First-principles data

SrCaAu₄In₂ [R3̄m, rhombohedral]; r2SCAN; spectral reflectance R(λ) at 450 nm: 55 %; spectral reflectance R(λ) at 550 nm: 69 %; spectral reflectance R(λ) at 633 nm: 72 %; spectral reflectance R(λ) at 650 nm: 73 %
ZrAu₂Zn [Fm3̄m, cubic]; r2SCAN; spectral reflectance R(λ) at 450 nm: 45 %; spectral reflectance R(λ) at 550 nm: 47 %; spectral reflectance R(λ) at 633 nm: 47 %; spectral reflectance R(λ) at 650 nm: 48 %